Calculated properties

compound	space group	case	functional	remark	result
Hf-Pd-Au compound Hf₂PdAu₃	#99	-	r2SCAN	-	density 16.28 g/cm³; energy above competing phases -23 meV/atom; cohesive energy 5.24 eV/atom; states at Fermi level 0.23 per eV per atom
Ga2Al2BP5	R3m	on the lattice of Ga2Al2BAs5	HSE06	-	calculated band gap 1.42 eV
Ca5AuGa2	I4/mcm	-	r2SCAN	-	mean Bader basin volume (Ca) 17.5 Å³; mean Bader basin volume (Au) 58.2 Å³; mean Bader basin volume (Ga) 41.1 Å³
indium gallium molybdenum oxide InGa₂MoO₆	#15	-	r2SCAN+U	-	hole mass (at 5° from the normal to the ab plane) 1.5 m_e; hole mass (at 5° from a) 7.6 m_e; hole mass (along b) 9.6 m_e
gold gallium sulfide AuGaS₂	#9	-	r2SCAN	-	electronic permittivity 6.87; ionic permittivity 2.48; refractive index 2.62; birefringence 0.189; reflectance below the gap 0.200; electronic polarisability 13.9 Å³ per formula unit
Pd5GaP	P4/mmm	-	r2SCAN	-	percent change of axes for 1 percent of volume (a) 0.32; percent change of axes for 1 percent of volume (c) 0.35
Pd3Te8	R-3	-	r2SCAN+rVV10	with most of the surface rearranged	elongation of the equilibrium shape 1.07; flatness of the equilibrium shape 1; share of the equilibrium shape on its main form of face 32 %; mean surface energy of the equilibrium shape 0.517 J/m²; formation energy of a 5 nm particle -0.151 eV per atom; sphericity of the equilibrium shape 0.96
PuZnPN	#166	-	r2SCAN	-	states at Fermi level with spin-orbit coupling 0.52 per eV per atom
Nb-Mo-Co compound Nb₆MoCo	#139	-	r2SCAN	-	interband ε2 (3 eV) 19; interband ε2 (5 eV) 16
Ba-Sn compound Ba₃Sn₂	#96	-	r2SCAN	-	shear modulus 16.1 GPa; Young's modulus 40.5 GPa; Poisson ratio 0.26; density 5.36 g/cm³; hydrostatic bulk modulus 27.8 GPa; universal anisotropy index 0.40
Mg-Ru compound Mg₃Ru	#59	-	r2SCAN	-	electrons per atom (filled shells, Ru 4d) 8.2; band centre from the Fermi level (filled shells, Ru 4d) -1.45 eV
Y-Au-Sn compound Y₂Au₃Sn	#25	-	r2SCAN	-	energy of formation -0.85 eV/atom